First-principles data

monoclinic Sr6TeSe2S3 (space group C2/m) by r²SCAN+rVV10 => distance to the convex hull 27 meV per atom, cohesive energy per atom 4.75 eV/atom, calculated density 4.21 g/cm³, energy of formation including the spin-orbit interaction -2.351 eV/atom
monoclinic Na3Rh2VS6 (space group C2/m) by DFT-r2SCAN => distance to the convex hull 21 meV per atom, cohesive energy per atom 4.09 eV/atom, calculated density 4.02 g/cm³
orthorhombic Ba2YMnS5 (space group Cmc21) by r²SCAN+rVV10 => distance to the convex hull 57 meV per atom, cohesive energy per atom 5.09 eV/atom, calculated density 4.13 g/cm³
triclinic Na4TiO4 (sodium orthotitanate) (space group P-1) by DFT-r2SCAN => distance to the convex hull 0.0 meV per atom, cohesive energy per atom 4.57 eV/atom, calculated density 2.70 g/cm³
monoclinic Cs2Hg2PdCl8 (space group C2/m) by r²SCAN+rVV10 => distance to the convex hull 0.0 meV per atom, cohesive energy per atom 2.72 eV/atom, calculated density 4.69 g/cm³, energy of formation including the spin-orbit interaction -1.333 eV/atom
Co3OF5 (space group P-1) by r²SCAN+U => distance to the convex hull 43 meV per atom, calculated density 4.72 g/cm³
orthorhombic In3GaF6 (space group Fmmm) by DFT-r2SCAN => distance to the convex hull 96 meV per atom, cohesive energy per atom 3.72 eV/atom, calculated density 4.94 g/cm³
monoclinic MgTcCl6 (space group C2/m) by r²SCAN+rVV10 => distance to the convex hull 37 meV per atom, cohesive energy per atom 3.49 eV/atom, calculated density 3.00 g/cm³
trigonal RbPdScCl6 (space group P312) by r²SCAN+rVV10 => distance to the convex hull 62 meV per atom, cohesive energy per atom 3.77 eV/atom, calculated density 2.84 g/cm³
monoclinic LiPbGdSe3 (space group C2/m) by r²SCAN+rVV10 => distance to the convex hull 41 meV per atom, cohesive energy per atom 4.32 eV/atom, calculated density 6.65 g/cm³, energy of formation including the spin-orbit interaction -1.423 eV/atom
trigonal PbPuRuO6 (space group P-31c) by DFT-r2SCAN => distance to the convex hull 82 meV per atom, cohesive energy per atom 5.13 eV/atom, calculated density 7.97 g/cm³, energy of formation including the spin-orbit interaction -1.841 eV/atom
rhombohedral SrPdCl6 (space group R-3m) by r²SCAN+rVV10 => distance to the convex hull 64 meV per atom, cohesive energy per atom 3.21 eV/atom, calculated density 3.42 g/cm³